At the r2SCAN + SOC level, electrons in BaBi6O4(PO4)4 (space group P-1) shows a (PF/τ)_max (300 K) of 9.9 ×10¹⁰ W/(m K² s), a (PF/τ)_max (600 K) of 11 ×10¹⁰ W/(m K² s) and a (PF/τ)_max (900 K) of 10 ×10¹⁰ W/(m K² s).
At the HSE06 + SOC level, holes in Sr2PdZrO6 (space group P21/c) shows a (PF/τ)_max (300 K) of 21 ×10¹⁰ W/(m K² s), a (PF/τ)_max (600 K) of 38 ×10¹⁰ W/(m K² s) and a (PF/τ)_max (900 K) of 43 ×10¹⁰ W/(m K² s).
According to r2SCAN + SOC, valence-band holes in KAlF4 (potassium aluminium tetrafluoride) (space group P21/m, no. 11) (remark: The holes are so heavy that they may hop rather than move in bands, which the calculation assumes) has a (PF/τ)_max (300 K) of 16 ×10¹⁰ W/(m K² s), a (PF/τ)_max (600 K) of 16 ×10¹⁰ W/(m K² s) and a (PF/τ)_max (900 K) of 16 ×10¹⁰ W/(m K² s).
At the HSE06 + SOC level, valence-band holes in Al2WO6 (space group P-31m, no. 162) shows a (PF/τ)_max (300 K, abs(S) ≥ 100 μV/K) of 7.1 ×10¹⁰ W/(m K² s).
According to r2SCAN + SOC, electrons as charge carriers in Ba3Sc2O5S (space group P4/mmm, no. 123) has a (PF/τ)_max (300 K, abs(S) ≥ 100 μV/K) of 3.8 ×10¹⁰ W/(m K² s).
At the HSE06 + SOC level, electrons as charge carriers in tarbuttite (zinc hydroxide phosphate) shows a (PF/τ)_max (300 K) of 2.7 ×10¹⁰ W/(m K² s), a (PF/τ)_max (600 K) of 7.6 ×10¹⁰ W/(m K² s) and a (PF/τ)_max (900 K) of 14 ×10¹⁰ W/(m K² s).
According to HSE06 + SOC, holes in ScTaS4 (space group P2/m) has a (PF/τ)_max (300 K) of 13 ×10¹⁰ W/(m K² s), a (PF/τ)_max (600 K) of 34 ×10¹⁰ W/(m K² s) and a (PF/τ)_max (900 K) of 58 ×10¹⁰ W/(m K² s).
According to r2SCAN + SOC, valence-band holes in CsICl2 (cesium dichloroiodate) (space group R-3m, no. 166) has a (PF/τ)_max (300 K) of 19 ×10¹⁰ W/(m K² s), a (PF/τ)_max (600 K) of 31 ×10¹⁰ W/(m K² s) and a (PF/τ)_max (900 K) of 36 ×10¹⁰ W/(m K² s).